Simulation summary

RPBE run on AcPd₂Al₃ [Cmcm], (100) face finished: energy of CH4's fragments side by side in RPBE = 0.22 eV